At the DFT (PBEsol) level, Hf2VSi2Ge [Cmmm] shows a lowest q = 0 optical phonon frequency ν_opt (minus sign if imaginary) of -51.20 cm⁻¹. According to DFT (PBEsol), baddeleyite-type hafnium oxide (+2% equibiaxial strain in (010)) has a lowest q = 0 optical phonon frequency ν_opt (minus sign if imaginary) of 103.8 cm⁻¹, a Tr(κL)/3 at room temperature of 9.985 W/mK and a mean κ_lat of the monoisotopic crystal at room temperature of 10.02 W/mK. In the lab, unstrained HfO2 (monoclinic, P21/c) shows a thermal conductivity of 1.14 W/(m K). At the DFT (r2SCAN) level, Sc2Pd2AgAu [Amm2] shows a lowest q = 0 optical phonon frequency ν_opt (minus sign if imaginary) of 22.41 cm⁻¹. According to DFT (PBEsol), LiCa4B3N6 [Im-3m] (remark: doubtful: two programs disagree under PBEsol) has a lowest q = 0 optical phonon frequency ν_opt (minus sign if imaginary) of 138.8 cm⁻¹. According to DFT (PBEsol), CsCo2P2 [I4/mmm] (under uniaxial strain of +0.8% in the [001] direction) has a lowest q = 0 optical phonon frequency ν_opt (minus sign if imaginary) of 73.64 cm⁻¹. According to SevenNet-l3i5 (machine-learned potential), Co4Ga3Ge [P4/mmm] has a lowest q = 0 optical phonon frequency ν_opt (minus sign if imaginary) of 71.02 cm⁻¹. According to DFT (r2SCAN), CdSnF6 [P312] (on the lattice of MgSnF6) has a lowest q = 0 optical phonon frequency ν_opt (minus sign if imaginary) of 43.86 cm⁻¹, an average electronic part of the relative permittivity of 2.388, a n∞ (orientational average) of 1.545 and an extraordinary minus ordinary refractive index of 0.005. According to hybrid DFT (HSE06), Ba2Pt2Zn [R-3m] has a lowest q = 0 optical phonon frequency ν_opt (minus sign if imaginary) of 47.17 cm⁻¹. At the SevenNet-0 (machine-learned potential) level, RhPt3 [Pm-3m] shows a lowest q = 0 optical phonon frequency ν_opt (minus sign if imaginary) of 66.84 cm⁻¹. At the DFT (PBEsol) level, Be2CuAlTe4 [I-42m] (P = 3 GPa) shows a lowest q = 0 optical phonon frequency ν_opt (minus sign if imaginary) of 71.53 cm⁻¹, an average electronic part of the relative permittivity of 8.719 and a n∞ (orientational average) of 2.953. At the MACE-MPA-0 (machine-learned potential) level, AlTaO4 [Cmmm] shows a lowest q = 0 optical phonon frequency ν_opt (minus sign if imaginary) of 125.0 cm⁻¹. According to PET-OMat-S (machine-learned potential), CuSiF6 (copper(II) hexafluorosilicate) [R-3] has a lowest q = 0 optical phonon frequency ν_opt (minus sign if imaginary) of -76.48 cm⁻¹.